DFT results

compound & symmetry & case & functional & remark & result & experiment \\
\hline
Ruddlesden-Popper ZrBa2S4 & - & Nb(Zr) defect & r²SCAN+rVV10 with HSE06 band edges & further charges may be stable; The perfect crystal gains by a distortion that a defect or a carrier set off in another calculation, so it is probably unstable at 0 K, and these numbers are for the undistorted form & (+/0) charge transition level above the VBM 0.98 eV; (+/0) charge transition level below the CBM 0.37 eV & - \\
ScTbTe & P4/nmm & (100) surface plane & r²SCAN+rVV10 & - & WF 3.3 eV & - \\
La3Bi13Ti12O48 & P1 & - & r²SCAN shifted to the HSE06 gap & - & refractive index at 589 nm approximately along c* 2.40; refractive index at 589 nm in a direction 3° from the a axis 2.41; refractive index at 589 nm for light polarized at 3° to b 2.45 & - \\
Rh6MgGe3P & P-6m2 & - & r2SCAN meta-GGA & - & intraband plasma frequency 3.35 eV; rms band velocity at the Fermi level 4.12 ×10⁵ m/s; λ × ρ0 19.1 ×10⁻¹⁶ Ω m²; minimum unscreened plasma frequency 3.09 eV; max. plasma freq. 3.48 eV; product of resistivity and electron mean free path along the most favourable axis 18.2 ×10⁻¹⁶ Ω m² & - \\
Ba7Ca8ZnO16 & P21 & - & r²SCAN0 & - & formation energy from the elements -2.8 eV per atom & - \\
GaSrGeH & P3m1 & - & HSE06 hybrid DFT & - & theoretical minimum direct energy gap 1.32 eV; theoretical band-gap energy (incl. SOC) 0.99 eV & - \\
Sn3CuBa2 & Fmmm & (010) surface plane & r²SCAN+rVV10 & - & WF 1.3 eV & - \\
MoNa2Cl6 & R-3 & - & r²SCAN+U+rVV10 & - & formation energy from the elements -1.5 eV per atom & MoNa2Cl6 (phase not stated): formation enthalpy -1376 kJ/mol (single crystal, 298 K) \\